DFT results

formula & symmetry & case & method & remark & result \\
\hline
beta-GeSe2 & - & Al_Ge, site 4e at 0.33 0.69 0.23 & r²SCAN+rVV10 with HSE06 band edges & - & (0/1-) acceptor level above the valence band 0.60 eV; (0/1-) acceptor level below the conduction band 1.84 eV \\
Ag2BGaO4 & I-4 & N_O & DD-RSH-CAM & - & (0/1-) acceptor level above the valence band 2.52 eV; (0/1-) acceptor level below the conduction band 0.69 eV \\
BaO6PdTe & P312 & Sb_Te & HSE & - & (0/1-) acceptor level above the valence band 0.81 eV; (0/1-) acceptor level below the conduction band 2.50 eV \\
Mo4O15Y2 & P2_1/c & Co_Mo, site 4e at 0.12 0.1 0.16 & HSE & - & (2+/1+) double donor level above the valence band 1.19 eV; (2+/1+) double donor level below the conduction band 3.61 eV; (1+/1-) transition level above the valence band 2.02 eV; (1+/1-) transition level below the conduction band 2.78 eV; (1-/2-) double acceptor level above the valence band 2.73 eV; (1-/2-) double acceptor level below the conduction band 2.07 eV \\
AgAlO2 & Pna21 & F on O's site, site 4a at 0.12 0.17 0.44 & HSE & - & (1+/0) donor level above the valence band 2.32 eV; (1+/0) donor level below the conduction band 0.07 eV \\
sillimanite (Al2SiO5) & Pnma & Al vacancy, site 4a at 0 0 0 & r²SCAN with HSE06 band edges & - & (2-/3-) triple acceptor level above the valence band 4.05 eV; (2-/3-) triple acceptor level below the conduction band 3.02 eV \\
Ba2LaO6Sb & R-3 & Mn_Sb & HSE & further charges may be stable & (2-/3-) triple acceptor level above the valence band 4.15 eV; (2-/3-) triple acceptor level below the conduction band 1.71 eV \\
Se2Si & P2_1/c & Se_Si, site 4e at 0.12 0.06 0.12 & r²SCAN+rVV10 with HSE06 band edges & further charges may be stable & (2+/0) transition level above the valence band 0.56 eV; (2+/0) transition level below the conduction band 2.68 eV; (0/1-) acceptor level above the valence band 2.01 eV; (0/1-) acceptor level below the conduction band 1.23 eV; (1-/2-) double acceptor level above the valence band 2.41 eV; (1-/2-) double acceptor level below the conduction band 0.83 eV \\
hydrogenated amorphous silicon, with 10% H & - & Al on Si's site, mean over sites & HSE & this method failed its lab check in oxides; a learned potential made the glass; the carrier often lies away from the defect & (0/1-) acceptor level above the valence band 0.47 eV; (0/1-) acceptor level below the conduction band 1.00 eV \\
P10Zn7 & Fdd2 & H_i & r²SCAN with HSE06 band edges & - & (1+/1-) transition level above the valence band 1.54 eV; (1+/1-) transition level below the conduction band 0.57 eV \\
BeCu2SiTe4 & I-42m & Be_Cu & r²SCAN+rVV10 with HSE06 band edges & - & (1+/0) donor level above the valence band 0.79 eV; (1+/0) donor level below the conduction band 0.03 eV \\
Ag2S4SiSr & I222 & Al_Si & HSE & - & (0/1-) acceptor level above the valence band 0.04 eV; (0/1-) acceptor level below the conduction band 1.67 eV \\
HfO2 & Pca21 & Ir on Hf's site & HSE & - & (3+/2+) triple donor level above the valence band 0.21 eV; (3+/2+) triple donor level below the conduction band 5.88 eV; (2+/1+) double donor level above the valence band 0.60 eV; (2+/1+) double donor level below the conduction band 5.49 eV; (1+/0) donor level above the valence band 1.56 eV; (1+/0) donor level below the conduction band 4.52 eV \\
NdPS & Pnma & Br_S, site 4c at 0.48 0.25 0.69 & DD-RSH-CAM & 4f levels left out & (1+/0) donor level above the valence band 0.76 eV; (1+/0) donor level below the conduction band 0.02 eV \\
Na2BeB2O5 & C2/c & B vacancy & r²SCAN with HSE06 band edges & - & (1-/2-) double acceptor level above the valence band 4.19 eV; (1-/2-) double acceptor level below the conduction band 2.57 eV; (2-/3-) triple acceptor level above the valence band 4.94 eV; (2-/3-) triple acceptor level below the conduction band 1.82 eV \\
CdTe & - & v_Cd & r²SCAN+rVV10 with HSE06 band edges & - & (1-/2-) double acceptor level above the valence band 0.63 eV; (1-/2-) double acceptor level below the conduction band 0.95 eV \\
SSe3Zn4 & R3m & S_i & r²SCAN with HSE06 band edges & - & (1+/0) donor level above the valence band 0.30 eV; (1+/0) donor level below the conduction band 2.17 eV; (0/2-) transition level above the valence band 2.29 eV; (0/2-) transition level below the conduction band 0.18 eV \\
Bi2MgO4 & C2/m & Sn_Bi & DD-RSH-CAM & - & (1+/1-) transition level above the valence band 2.76 eV; (1+/1-) transition level below the conduction band 1.31 eV \\
GeO6Si2 & C2/c & Sb_Ge & HSE & - & (1+/0) donor level above the valence band 3.47 eV; (1+/0) donor level below the conduction band 3.16 eV; (0/1-) acceptor level above the valence band 4.19 eV; (0/1-) acceptor level below the conduction band 2.44 eV \\
O-Si-N glass (36.4 at.% Si and 18.2 at.% N, balance O) & - & Y_Si, mean over sites & r²SCAN & the same calculation in HSE06 failed its lab check in oxides; a learned potential made the glass & (0/1-) acceptor level above the valence band 0.89 eV \\
CdCu2S2Se2Sn & C2 & Dy_Cd & HSE & 4f levels left out & (1+/0) donor level above the valence band 0.86 eV; (1+/0) donor level below the conduction band 0.00 eV \\
4H-CSi & P6_3mc & O_C & HSE & - & (2+/1+) double donor level above the valence band 2.12 eV; (2+/1+) double donor level below the conduction band 1.02 eV; (1+/0) donor level above the valence band 2.33 eV; (1+/0) donor level below the conduction band 0.81 eV \\
β-Ga2O3 & C2/m & N on O's site next to a vacancy of Ga & HSE & N_O–v_Ga(+1) can rearrange into a lower defect; N_O–v_Ga can rearrange into a lower defect & (3+/1+) transition level above the valence band 2.13 eV; (3+/1+) transition level below the conduction band 2.06 eV; (1+/3-) transition level above the valence band 3.00 eV; (1+/3-) transition level below the conduction band 1.19 eV \\
monoclinic AlNbO4 & - & N_O, site 4i at 0.36 0 0.3 & HSE & - & (1+/0) donor level above the valence band 1.07 eV; (1+/0) donor level below the conduction band 4.04 eV; (0/1-) acceptor level above the valence band 2.22 eV; (0/1-) acceptor level below the conduction band 2.90 eV \\